DFT results

At the r²SCAN+U+rVV10 level, AgMnTiI6 (space group P312) shows a unit cell volume of 307.3 Å³ and a number of formula units Z of 1.

According to PBEsol, La3Cu3Sb4 (space group I-43d) has a unit cell volume (Z = 4) of 925.4 Å³.

According to PBEsol, ScNbCoZn (space group P4mm) has a unit cell volume of 61.68 Å³ and a number of atoms in the cell of 4.

At the OFR2 level, Y2TaNbO8 (space group P2) shows a unit cell volume of 145.0 Å³ and a number of atoms in the cell of 12.

According to r²SCAN, SrCuOCl2 (space group C2/c) has a unit cell volume of 486.0 Å³, a number of formula units Z of 4 and a volume per atom of 24.30 Å³.

According to r²SCAN+D3(BJ), Cr2S3Se (space group P3m1) has a unit cell volume of 101.3 Å³, a number of formula units Z of 1 and a volume per atom of 16.89 Å³.

According to r²SCAN, Sr2NiZn2As3 (space group P63/mmc) has a unit cell volume (16 atoms) of 351.7 Å³.

According to SevenNet-l3i5+D3(BJ) (machine-learned potential), MoSTe (space group R3m) has a unit cell volume (hexagonal axes) of 182.4 Å³ and a number of formula units Z of 3.

At the HSE06 level, Mg3CdZn2S6 (space group Cm) shows a unit cell volume of 532.4 Å³, a number of formula units Z of 2 and a volume per atom of 22.18 Å³.

According to PBEsol, Cd4S3Te (space group Cmmm) has a unit cell volume of 343.9 Å³ and a number of formula units Z of 2.

At the r²SCAN level, Ca3MgPd3 (space group Cmcm) shows a unit cell volume of 643.2 Å³, a number of formula units Z of 4 and a volume per atom of 22.97 Å³.

According to PBE+D3(BJ), stage-2 lithiated graphite (LiC12) has a unit cell volume (13 atoms) of 111.3 Å³ and a volume per atom of 8.558 Å³.

At the r²SCAN level, La2Ni4ZnSi3 (space group P-4m2) shows a unit cell volume (Z = 1) of 162.8 Å³.

At the revPBE level, hexagonal Mn3Ge (space group P63/mmc) shows a unit cell volume (Z = 2) of 99.52 Å³.

At the CHGNet 0.3.0 (machine-learned potential) level, layered perovskite Sr2MoO4 (space group I4/mmm) shows a unit cell volume (14 atoms) of 210.0 Å³.

According to vdW-DF2, Ru2ZnP (space group P4/mmm) has a unit cell volume (Z = 1) of 57.20 Å³.

According to r²SCAN, TiCu4ZnGa2 (space group P4/mmm) has a unit cell volume of 104.9 Å³ and a number of formula units Z of 1.

At the PBE level, FeCoCuPb (space group F-43m) shows a unit cell volume of 236.8 Å³ and a number of atoms in the cell of 16.

At the PET-OMat-S (machine-learned potential) level, MgS (space group P42/mnm) shows a unit cell volume of 192.5 Å³ and a number of atoms in the cell of 8.

According to HSE06, RuRh (space group Pmma) has a unit cell volume (Z = 2) of 53.24 Å³.

At the PBE level, Sc3Pt5 (space group Cmmm) shows a unit cell volume of 272.5 Å³ and a number of atoms in the cell of 16.

At the PET-MAD-S 1.6 (machine-learned potential) level, Mo4As5P (space group Cm) shows a unit cell volume of 347.8 Å³ and a number of atoms in the cell of 20.

At the LDA level, NaOH (space group P4/nmm) (remark: doubtful: it relaxed to a cell whose proportions differ from the given one's by over 8%) shows a unit cell volume of 53.84 Å³ and a number of atoms in the cell of 6.

At the r²SCAN level, HgN2 (space group C2/m) shows a unit cell volume of 158.0 Å³ and a number of formula units Z of 2.

At the r²SCAN level, NbAu2 (space group P6/mmm) shows a unit cell volume of 51.60 Å³ and a number of formula units Z of 1.

At the r²SCAN level, Cu2InAlS4 (space group I-4) shows a unit cell volume (16 atoms) of 315.8 Å³ and a volume per atom of 19.74 Å³.

According to HSE06, Hf3ZrNi4Ga2Sb2 (space group C2) has a unit cell volume (24 atoms) of 421.8 Å³.

At the r²SCAN+D3(BJ) level, C10H11NTe (space group P-1) shows a unit cell volume (Z = 2) of 479.3 Å³ and a volume per atom of 10.42 Å³.

According to rVV10, ZrSi3C2Ge2 (space group P3m1) has a unit cell volume of 125.2 Å³ and a number of formula units Z of 1.

According to PBEsol, Ba2MgZnGe2 (space group C2/m) has a unit cell volume of 676.8 Å³ and a number of formula units Z of 4.

According to r²SCAN, Sc3ON2 (space group Immm) has a unit cell volume (Z = 2) of 134.5 Å³.

According to r²SCAN, LaPt3Si (space group P4mm) has a unit cell volume of 93.70 Å³, a number of formula units Z of 1 and a volume per atom of 18.74 Å³.